Computed values

rVV10 predicts that Br4 Fe1 (Cmmm) has a density of 4.805 g/cm³, a mean nearest-neighbour distance of 2.416 Å, an a-axis length of 8.102 Å, a lattice parameter b of 8.772 Å, a c lattice constant of 3.652 Å and a mean distance between the Br site and its first-shell neighbors of 2.445 Å.
r2SCAN+U predicts that Sr2YCoO5 (P21) has a density of 5.58 g/cm³ and a decomposition energy (negative if stable) of 71 meV per atom.
r2SCAN+rVV10 gives Hf2 O5 Se2 Y2 (I4/mmm) a density of 6.83 g/cm³, a decomposition energy (negative if stable) of 44 meV per atom and a crystal binding energy relative to isolated atoms of 7.14 eV per atom.
DFT (r2SCAN) predicts that Nb2 Ni3 Se8 (Pbam) has a density of 5.88 g/cm³, a decomposition energy (negative if stable) of -41 meV per atom and a crystal binding energy relative to isolated atoms of 4.32 eV per atom.
DFT (r2SCAN) predicts that CaC2As2 (P-1) has a density of 3.96 g/cm³, a decomposition energy (negative if stable) of 72 meV per atom, a crystal binding energy relative to isolated atoms of 5.07 eV per atom and a N(EF) of 0.12 per eV per atom.
DFT (r2SCAN) predicts that Pb4 S2 Te3 Zn1 (R3m) has a density of 5.931 g/cm³, a mean nearest-neighbour distance of 2.821 Å, an a-axis length of 4.314 Å, a c lattice constant of 69.90 Å and a mean distance between the lead site and the 4 closest atoms of 3.041 Å.
DFT (r2SCAN) gives YRhTiO5 (P4/nmm) a density of 5.44 g/cm³, a decomposition energy (negative if stable) of 308 meV per atom, a crystal binding energy relative to isolated atoms of 6.04 eV per atom and a N(EF) of 0.26 per eV per atom.
DFT (r2SCAN) predicts that Bi16 Hf1 O56 Sn15 (R3̄) has a density of 8.43 g/cm³, a decomposition energy (negative if stable) of 15 meV per atom and a crystal binding energy relative to isolated atoms of 4.53 eV per atom.
r2SCAN+rVV10 predicts that Ca2 S4 Sn1 (I4̄) has a density of 2.58 g/cm³ and a crystal binding energy relative to isolated atoms of 4.26 eV per atom. As measured, Ca2 S4 Sn1 (orthorhombic, Pnma) has a density of 2.9256 g/cm³ (calculated from X-ray cell).
DFT (r2SCAN) predicts that Ca2 Cu4 Ga3 In1 (P4̄m2) has a density of 5.98 g/cm³.
DFT (r2SCAN) predicts that CuGeP2 (Pmc21) has a density of 4.44 g/cm³, a crystal binding energy relative to isolated atoms of 3.71 eV per atom and a N(EF) of 0.377 per eV per atom.
r2SCAN+rVV10 gives amorphous Hf51La37Zr12 oxynitride with 46% N (remark: a learned potential made the glass) a density of 7.88 g/cm³.